formula & symmetry & theory & result \\
\hline
Ni2 O4 Zn1 & I41/a, #88 & r2SCAN+U & Λ50 (r2SCAN+U phonon BTE, 300 K) 111.5 nm; r2SCAN+U BTE 4ph share of heat-carrying phonon scattering at T = 300 K 2.6 % \\
wolframite-type nickel(II) molybdate & - & r2SCAN+U & Λ50 (r2SCAN+U phonon BTE, 300 K) 23.8 nm; r2SCAN+U BTE 4ph share of heat-carrying phonon scattering at T = 300 K 4.3 % \\
Cr2 O7 P1 & P21, #4 & r2SCAN+U & Λ50 (r2SCAN+U phonon BTE, 300 K) 17.6 nm; r2SCAN+U BTE 4ph share of heat-carrying phonon scattering at T = 300 K 27.4 %; proportion of r2SCAN+U κ_lat remaining with grain-boundary scattering in 50 nm grains at 300 K 70.6 % \\